* c-boron nitride, carbon at the boron position complexed with oxygen at the nitrogen position: r2SCAN lowest energy found relative to the nearest pair (charge +2, 2.99 Å apart) -0.89 eV
* BaBi2K2Pb [No. 26]: r2SCAN+rVV10 elastic constant (C44) 9.4 GPa, elastic constant (C55) 13.8 GPa, elastic constant (C66) 7.8 GPa